formula & symmetry & functional & total spin moment [μB per formula unit] \\
\hline
Ni2 Pt1 & No. 12 & DFT-LDA & 1.68 \\
WTiS3Te & P3m1 & DFT-LDA & 0.00 \\
Co1 Gd2 Si2 & No. 12 & DFT (r2SCAN) & 13.97 \\
Ca1 Cl3 K1 & No. 62 & r²SCAN+rVV10 & 0.00 \\
Hf3MnRu2 & P4/mmm & vdW-DF2 & 0.00 \\
B16 Rh9 Sc5 Y4 Zr2 & No. 191 & DFT (PBEsol) & 0.00 \\
Mg4 Mn1 O8 Ti1 & No. 10 & r²SCAN+U & 0.00 \\
Cs1 Ge1 H3 K4 N2 O3 & No. 1 & DFT (r2SCAN) & 0.00 \\
O42 Sn27 Ti1 & No. 146 & rev-vdW-DF2 & 0.00 \\
SrLaCuSi3 & Cmmm & DFT (r2SCAN) & 0.00 \\
Al1 Ni6 V1 & No. 123 & DFT (r2SCAN) & 0.00 \\
Al2 O6 Pb1 Ti1 & No. 164 & WC & 0.00 \\